Simulation summary

1. Nb3AlC (space group #221): DFT-PBEsol softest optical mode frequency at q = 0 (negative if unstable) 168.7 cm-1
2. ordered Ge0.6875Si0.3125O2 (space group #65): DFT-r2SCAN (remark: or more) maximum eigenvalue of the hole effective-mass tensor 50 m_e